DFT results

InSb₃O₆ in I-42m | Meep, on r²SCAN+rVV10 with the gap of HSE06 | wire-grid extinction ratio (ER) at λ = 193 nm: 39.4 dB | TM transmittance of the wire-grid polarizer at 193 nm: 26 %
AlGePo in R-3m | r²SCAN+rVV10 | average partial charge on aluminum by Bader partitioning: 1.77 e | average partial charge on germanium by Bader partitioning: -0.54 e | average partial charge on polonium by Bader partitioning: -1.23 e
TiVO₃ in P1 | r²SCAN+U | distance to the convex hull: 29 meV/atom | ρ: 4.67 g cm⁻³
Zr₄NbNi₄P₄ in I4/m | r2SCAN | G: 101 GPa | Young's modulus: 258 GPa | ν: 0.27 | ρ: 7.20 g cm⁻³ | bulk modulus of elasticity: 187 GPa | A^U: 0.11
Au₃In₀.₂₅Sc₀.₇₅ in Pmmn, random solid solution | r2SCAN | mean nearest-neighbour Au–In distance: 2.97 Å | mean nearest-neighbour Au–Sc distance: 2.94 Å
rhombohedral K₂LiAlF₆ in R-3m | r2SCAN | density-of-states mass of conduction electrons: 0.57 m_e | effective density of states in the conduction band at 300 K: 1.1e+19 cm^-3 | energy of the next conduction band above the lowest one: 1.65 eV | effective mass of a hole (m*_h): 8.8 m_e | density of states effective mass of holes: 6.6 m_e | effective valence band density of states (300 K): 4.2e+20 cm^-3
Y₃GaSi₃ in Imm2 | r2SCAN | EFG tensor eigenvalue V_zz for Ga: -1.20 ×10²¹ V/m² | η_Q(Ga): 0.13 | magnitude of C_Q(Ga): 4.95 MHz | position of the highest-frequency peak in the gallium NQR spectrum: 2.48 MHz
Zn5S2Te3 in Imm2 | PET-OMat-S+D3(BJ) (machine-learned potential) | ΔE_f: -0.54 eV per atom